Q: What does the study of a defect in DD-RSH-CAM (with r2SCAN's lattice and size correction) give for H at an interstitial site in rhombohedral HgGa₄Sb₄Te (R3m)?
A: The formation energy of interstitial H⁺ at the valence-band top, from H2 gas, by DD-RSH-CAM is 1.40 eV.